Simulation summary

self-consistent phonons (a learned potential corrected by r²SCAN, on DFT's structure as the potential relaxed it when warm) gives SrAcO2I in Cmcm (temperature: 300) a F_vib(300 K, SCPH, r2SCAN-corrected MLIP) of -21.9 meV per atom, a lattice vibrational entropy at T = 300 K (SCPH, ML force field corrected to r2SCAN) of 174.5 J/(mol K) and a temperature above which the structure is dynamically stable by SCPH with a machine-learning potential corrected to r2SCAN of 0.0 K.